At the r2SCAN+rVV10 with HSE06 band edges level, a film of F-43m InP(110) on P-43m Cu3TaTe4(110) shows a valence band discontinuity ΔEv (positive if higher in the film) of -0.64 eV and a conduction band discontinuity ΔEc (positive if higher in the film) of -0.89 eV.